DFT results

Cu2HgI5 [P1]
functional: r²SCAN+U+rVV10
mean Bader charge (Cu): 0.43 e
mean Bader charge (Hg): 0.43 e
mean Bader charge (I): -0.26 e

YRh₄GaSn₂ [R3̄m]
functional: r2SCAN
mean Bader charge (Y): 1.72 e
mean Bader charge (Rh): -0.82 e
mean Bader charge (Ga): 0.65 e
mean Bader charge (Sn): 0.45 e

Pt₆Bi₂As [C2/m]
functional: r2SCAN
mean Bader charge (Pt): -0.38 e
mean Bader charge (Bi): 0.97 e
mean Bader charge (As): 0.37 e

Na3YBi2Se6 [C2/m]
functional: r²SCAN+rVV10
mean Bader charge (Na): 0.86 e
mean Bader charge (Y): 1.97 e
mean Bader charge (Bi): 1.20 e
mean Bader charge (Se): -1.16 e